{"formula": "trigonal Cs2ZrF6 (cesium hexafluorozirconate)", "sg": "P-3m1, trigonal", "xc": "r²SCAN", "Cv(50 K) [J/(mol K)]": 85.5, "Cv(100 K) [J/(mol K)]": 135.9, "Cv(200 K) [J/(mol K)]": 180.0, "Cv(298 K) [J/(mol K)]": 199.8, "Cv(600 K) [J/(mol K)]": 216.9, "Cv(1000 K) [J/(mol K)]": 221.4}
{"formula": "orthorhombic Al4AgIrY2", "sg": "Amm2, orthorhombic", "xc": "r²SCAN", "energy above the convex hull [meV atom⁻¹]": 61, "cohesive energy (E_coh) [eV atom⁻¹]": 4.76, "density of states at the Fermi level [per eV per atom]": 0.36, "bare linear specific-heat coefficient γb [mJ/(mol K²)]": 6.80, "density [g/cm^3]": 6.31, "heat of formation with spin-orbit effects included [eV atom⁻¹]": -0.681}
{"formula": "trigonal Ti6As", "sg": "P-31m, trigonal", "xc": "PBEsol+DMFT", "γ [mJ/(mol K²)]": 9.702}
{"formula": "monoclinic TiInPdTe3", "sg": "P21/m, monoclinic", "xc": "r2SCAN+rVV10", "energy above the convex hull [meV atom⁻¹]": 104, "cohesive energy (E_coh) [eV atom⁻¹]": 3.81, "density of states at the Fermi level [per eV per atom]": 0.41, "bare linear specific-heat coefficient γb [mJ/(mol K²)]": 5.76, "density [g/cm^3]": 7.04, "heat of formation with spin-orbit effects included [eV atom⁻¹]": -0.549}
{"formula": "glassy BN:H (64 at.% B, 7 at.% N and 29 at.% H, 2.025 g/cc)", "xc": "r2SCAN+rVV10", "remark": "a learned potential made the glass", "vibrational entropy at 300 K [k_B per atom]": 0.704, "zero-point energy per atom [meV atom⁻¹]": 175}
{"formula": "tetragonal In2MgGeN4", "sg": "I-42m, tetragonal", "xc": "PBEsol", "lowest optical phonon frequency at Γ (imaginary shown as negative) [cm^-1]": 138.1, "isotropically averaged linear thermal expansion coefficient (TEC) at 300 K [ppm/°C]": 4.114, "macroscopic Grüneisen parameter at 300 K": 0.780, "Cp (300 K) [J/(mol K)]": 148.88, "entropy at 298.15 K [J/(mol K)]": 151.04}
{"formula": "Ni3Pt2Sn4", "sg": "P3m1", "xc": "r²SCAN", "energy above the convex hull [meV atom⁻¹]": 39, "cohesive energy (E_coh) [eV atom⁻¹]": 4.61, "density of states at the Fermi level [per eV per atom]": 0.43, "bare linear specific-heat coefficient γb [mJ/(mol K²)]": 9.00, "density [g/cm^3]": 11.02, "heat of formation with spin-orbit effects included [eV atom⁻¹]": -0.336}
{"formula": "orthorhombic Zn3AgCu", "sg": "Pnma, orthorhombic", "xc": "r²SCAN", "energy above the convex hull [meV atom⁻¹]": 55, "cohesive energy (E_coh) [eV atom⁻¹]": 2.27, "density of states at the Fermi level [per eV per atom]": 0.22, "bare linear specific-heat coefficient γb [mJ/(mol K²)]": 2.55, "density [g/cm^3]": 8.70}
{"formula": "monoclinic FeSi3", "sg": "P21/m, monoclinic", "xc": "r²SCAN", "energy above the convex hull [meV atom⁻¹]": 127, "cohesive energy (E_coh) [eV atom⁻¹]": 4.75, "density of states at the Fermi level [per eV per atom]": 0.13, "bare linear specific-heat coefficient γb [mJ/(mol K²)]": 1.24, "density [g/cm^3]": 4.27}
{"formula": "hexagonal BaO (barium oxide)", "sg": "P63/mmc, hexagonal", "xc": "r2SCAN+rVV10", "Cv(50 K) [J/(mol K)]": 16.0, "Cv(100 K) [J/(mol K)]": 30.6, "Cv(200 K) [J/(mol K)]": 42.4, "Cv(298 K) [J/(mol K)]": 46.2, "Cv(600 K) [J/(mol K)]": 48.8, "Cv(1000 K) [J/(mol K)]": 49.6, "measured": "BaO (Fm-3m): heat capacity = 47.78 J/(mol K)"}
{"formula": "Ta6WAl", "sg": "Pm-3", "xc": "r²SCAN", "energy above the convex hull [meV atom⁻¹]": 40, "cohesive energy (E_coh) [eV atom⁻¹]": 7.52, "density of states at the Fermi level [per eV per atom]": 0.83, "bare linear specific-heat coefficient γb [mJ/(mol K²)]": 15.68, "density [g/cm^3]": 15.37, "heat of formation with spin-orbit effects included [eV atom⁻¹]": -0.107}
{"formula": "glassy SiAsSbSe (atomic ratio Si:As:Sb:Se = 18:19:5:58)", "xc": "r2SCAN+rVV10", "remark": "a learned potential made the glass", "vibrational entropy at 300 K [k_B per atom]": 4.57, "zero-point energy per atom [meV atom⁻¹]": 33.4}
{"formula": "Ti4AsPN2", "sg": "P-6m2", "xc": "r²SCAN", "energy above the convex hull [meV atom⁻¹]": 90, "cohesive energy (E_coh) [eV atom⁻¹]": 5.82, "density of states at the Fermi level [per eV per atom]": 0.26, "bare linear specific-heat coefficient γb [mJ/(mol K²)]": 4.88, "density [g/cm^3]": 5.41}
{"formula": "half-Heusler RhThSb", "xc": "r2SCAN+rVV10", "Cv(50 K) [J/(mol K)]": 33.6, "Cv(100 K) [J/(mol K)]": 59.4, "Cv(200 K) [J/(mol K)]": 70.5, "Cv(298 K) [J/(mol K)]": 72.9, "Cv(600 K) [J/(mol K)]": 74.4, "Cv(1000 K) [J/(mol K)]": 74.7}
{"formula": "tetragonal AlPt6Ta", "sg": "P4/mmm, tetragonal", "xc": "r²SCAN", "energy above the convex hull [meV atom⁻¹]": 1, "cohesive energy (E_coh) [eV atom⁻¹]": 6.47, "density of states at the Fermi level [per eV per atom]": 0.16, "bare linear specific-heat coefficient γb [mJ/(mol K²)]": 3.04, "density [g/cm^3]": 18.8, "heat of formation with spin-orbit effects included [eV atom⁻¹]": -0.740}
{"formula": "orthorhombic BaAl2S4 (barium thioaluminate)", "sg": "Cccm, orthorhombic", "xc": "r2SCAN+rVV10", "phonon entropy at 50 K [J/(mol K)]": 21.0, "phonon entropy at 100 K [J/(mol K)]": 62.3, "phonon entropy at 200 K [J/(mol K)]": 136.5, "phonon entropy at 298 K [J/(mol K)]": 193.2, "phonon entropy at 600 K [J/(mol K)]": 305.9, "phonon entropy at 1000 K [J/(mol K)]": 392.7}